Calculated properties

Crystal & Symmetry & Case & Functional & Calculated energy gap [eV] & experiment \\
\hline
RbSbS$_3$ & P2$_1$, monoclinic & - & HSE06 & 2.49 & - \\
NaScSnCl6 & P-31c & - & HSE06 & 3.54 & - \\
YPt$_3$O$_6$ & Cmmm, orthorhombic & - & PBEsol & 0.00 & - \\
Au5Sn & R32 & +0.75% uniaxial strain along [0001] & HSE06 & 0.00 & unstrained Au5Sn (R32): band gap 0 eV (a metal, no gap) \\
Na$_2$La$_2$NCl$_5$ & I4/mmm, tetragonal & - & GW (G₀W₀@HSE06) & 0.56 & - \\
TiFeRuRh & F-43m & - & r²SCAN & 0.00 & - \\
Ca4NpN5 & I4/m & - & HSE06 & 2.57 & - \\
Na$_5$InO$_4$ & Pbca, orthorhombic & - & HSE06 & 3.25 & - \\
Sc$_2$TaAs$_2$N & P6$_3$/mmc, hexagonal & - & r2SCAN+rVV10 & 0.00 & - \\
InAl5P3Sb3 & P3m1 & -1.6% biaxial strain in the (0001) plane & PBEsol & 0.00 & - \\
InAlSb2 & R3m & - & AM05 & 0.30 & - \\
Eu$_2$Zn(BO$_3$)$_2$ & C2/m, monoclinic & - & HSE06 & 2.43 & - \\
Gd3Y5O12 & P1 & - & HSE06 & 5.40 & - \\
CaAl$_2$B$_{28}$ & P1, triclinic & - & HSE06 & 1.39 & - \\
K2Sc2HfSe6 & C2/m & - & r2SCAN+rVV10 & 1.48 & - \\
C$_{10}$H$_{24}$GaN$_3$ & P$\bar{1}$, triclinic & - & HSE06 & 5.55 & - \\